{"compound": "RbKNaP", "space_group": "P6_3mc", "method": "HSE", "unit cell volume (Z = 2) [Å³]": 259.5}